Simulation summary

Within r²SCAN, VAl<sub>14</sub> [P4<sub>2</sub>/mnm, tetragonal] is found to have an absorption of a small sphere in water (400 to 700 nm) of 4.9 μm²/μm³ and an absorption of a small sphere in water (700 to 1350 nm) of 1.7 μm²/μm³.

Within r²SCAN, LaRu<sub>2</sub>In<sub>2</sub>B [P4/mmm, tetragonal] is found to have an absorption of a small sphere in water (400 to 700 nm) of 14 μm²/μm³ and an absorption of a small sphere in water (700 to 1350 nm) of 6.3 μm²/μm³.

Within r²SCAN, Y<sub>2</sub>Ru<sub>2</sub>Zn<sub>15</sub> [R-3m, rhombohedral] is found to have an absorption of a small sphere in water (400 to 700 nm) of 16 μm²/μm³ and an absorption of a small sphere in water (700 to 1350 nm) of 3.7 μm²/μm³.

Within r²SCAN, W5N6 [P63/mcm] is found to have an absorption of a small sphere in water (400 to 700 nm) of 12 μm²/μm³ and an absorption of a small sphere in water (700 to 1350 nm) of 3.0 μm²/μm³.

Within r²SCAN, BaAgZnGe<sub>2</sub> [I-4m2, tetragonal] is found to have an absorption of a small sphere in water (400 to 700 nm) of 13 μm²/μm³ and an absorption of a small sphere in water (700 to 1350 nm) of 8.1 μm²/μm³.

CuAu<sub>3</sub>GaAl [P2<sub>1</sub>/m, monoclinic] was studied in r²SCAN, where its absorption of a small sphere in water (400 to 700 nm) equals 14 μm²/μm³ and its absorption of a small sphere in water (700 to 1350 nm) equals 2.9 μm²/μm³.

CaGaSn [P6<sub>3</sub>/mmc, hexagonal] was studied in r²SCAN, where its absorption of a small sphere in water (400 to 700 nm) equals 10 μm²/μm³ and its absorption of a small sphere in water (700 to 1350 nm) equals 1.5 μm²/μm³.

Within r²SCAN, YMgPt2Ge2 [P-3m1] is found to have an absorption of a small sphere in water (400 to 700 nm) of 21 μm²/μm³ and an absorption of a small sphere in water (700 to 1350 nm) of 5.6 μm²/μm³.

Within r²SCAN, Zr<sub>2</sub>FeZn [P4/mmm, tetragonal] is found to have an absorption of a small sphere in water (400 to 700 nm) of 12 μm²/μm³ and an absorption of a small sphere in water (700 to 1350 nm) of 6.0 μm²/μm³.

BaPdAl4 [Cmcm] was studied in r²SCAN, where its absorption of a small sphere in water (400 to 700 nm) equals 16 μm²/μm³ and its absorption of a small sphere in water (700 to 1350 nm) equals 4.2 μm²/μm³.

Within r2SCAN+rVV10, Ag3PdBr6Cl2 [C2/m] is found to have an absorption of a small sphere in water (400 to 700 nm) of 24 μm²/μm³ and an absorption of a small sphere in water (700 to 1350 nm) of 12 μm²/μm³.

Hf2Pd3Zn [P4mm] was studied in r²SCAN, where its absorption of a small sphere in water (400 to 700 nm) equals 12 μm²/μm³ and its absorption of a small sphere in water (700 to 1350 nm) equals 6.4 μm²/μm³.

VRh<sub>6</sub>Sb [P4/mmm, tetragonal] was studied in r²SCAN, where its absorption of a small sphere in water (400 to 700 nm) equals 7.2 μm²/μm³ and its absorption of a small sphere in water (700 to 1350 nm) equals 2.0 μm²/μm³.

L12 ZrAl<sub>3</sub> [Pm-3m, cubic] was studied in r²SCAN, where its absorption of a small sphere in water (400 to 700 nm) equals 16 μm²/μm³ and its absorption of a small sphere in water (700 to 1350 nm) equals 6.4 μm²/μm³.

La3Mg2Al [P-3m1] was studied in r²SCAN, where its absorption of a small sphere in water (400 to 700 nm) equals 16 μm²/μm³ and its absorption of a small sphere in water (700 to 1350 nm) equals 4.2 μm²/μm³.

Y<sub>5</sub>PSe<sub>4</sub> [I4/mmm, tetragonal] was studied in r²SCAN, where its absorption of a small sphere in water (400 to 700 nm) equals 33 μm²/μm³ and its absorption of a small sphere in water (700 to 1350 nm) equals 9.6 μm²/μm³.